Simulation summary

r²SCAN run on ZrPtIn [F-43m, #216] finished: net magnetic moment = 1.0 μB/formula unit
r²SCAN+rVV10 run on PdPtNi2 [P2/m, #10] (remark: another spin order may be lower) finished: net magnetic moment = 2.35 μB/formula unit
r²SCAN+U+rVV10 run on Rb2CrBr2Cl2 [Cmce, #64] finished: net magnetic moment = 4.00 μB/formula unit
r²SCAN run on CsSc2ThAsTe3 [R3m, #160] finished: net magnetic moment = 0.00 μB/formula unit
PBE run on Lu3Zr [I4/mmm] finished: net magnetic moment = 0.00 μB/formula unit
PBE+D3(BJ) run on VSnSe4 [P2/m, #10] (remark: another spin order may be lower) finished: net magnetic moment = 0.78 μB/formula unit
r²SCAN run on Ag2HgSnTe4 [I-4] finished: net magnetic moment = 0.00 μB/formula unit
r²SCAN+U run on AgCu3O2 [Ibam, #72] finished: net magnetic moment = 0.00 μB/formula unit
PBEsol run on CsScO2 [I-42d] finished: net magnetic moment = 0.00 μB/formula unit
r²SCAN run on TiCrTc2 [Fm-3m, #225] finished: net magnetic moment = 0.00 μB/formula unit
r²SCAN+rVV10 run on La2InS4Cl [Pbam, #55] finished: net magnetic moment = 0.00 μB/formula unit
PBE run on RuFeNiAl [F-43m, #216] finished: net magnetic moment = 4.14 μB/formula unit
r²SCAN+rVV10 run on ScV3O9 [C2/c] finished: net magnetic moment = 0.00 μB/formula unit
r²SCAN+U run on La3Cu2GaO9 [P-3c1, #165] finished: net magnetic moment = 0.00 μB/formula unit
r²SCAN run on In2AlN2 [P2_1/c, #14] finished: net magnetic moment = 0.00 μB/formula unit
r²SCAN run on Rb18Ti4O17 [P-1] finished: net magnetic moment = 0.00 μB/formula unit